{"formula": "a-SiO2/largely crystalline HfO2 stack with a dipole layer of 50% Sn/50% Ti oxide, 10.9×10¹⁴ cations cm⁻²", "xc": "r2SCAN", "remark": "a learned potential made the glass; this method failed its lab check", "gate threshold voltage shift [V]": -0.137, "added stack thickness Δt [Å]": 3.875, "formation energy per cation from the crystalline oxide [eV]": 0.447}